DFT results

Within rigid-ion Morse (force field), ordered Mg0.5Zn0.5O [P4/mmm, no. 123] is found to have a mixing enthalpy with respect to Fm-3m MgO and Fm-3m ZnO of 3.407 meV per atom.
Within r²SCAN, quasi-harmonic to first order, CaLaTc4Si4 [P4/mmm, no. 123] is found to have a r²SCAN orientation-averaged coefficient of linear thermal expansion at 300 K of 7.2 ppm/°C, a r²SCAN mean coefficient of linear thermal expansion (CLTE) between 300 and 1000 K of 7.8 ppm/°C, a mode-averaged Grüneisen parameter at 300 K calculated with the r²SCAN functional of 1.22 and an αV BT (300 K, r²SCAN) of 2.57 MPa/K.